DFT results

| Formula | Symmetry | System | Functional | Remark | Full width at half maximum of the emission band at 300 K for electron capture at charge -1 [eV] |
|---|---|---|---|---|---|
| Mg₆ZrO₈ | Fm3̄m, cubic | Mg antisite on the Zr site | r2SCAN with HSE06 band edges | further charges may be stable; The perfect crystal gains by a distortion that a defect or a carrier set off in another calculation, so it is probably unstable at 0 K, and these numbers are for the undistorted form | 0.74 |